Simulation summary

BaSrIn4O8 in Pm was studied in r2SCAN+D3(BJ) (remark: doubtful: it includes the strain energy of another functional's geometry), where its energy of mixing from BaIn2O4 and SrIn2O4 in the P21/m structure equals 6.839 meV/atom.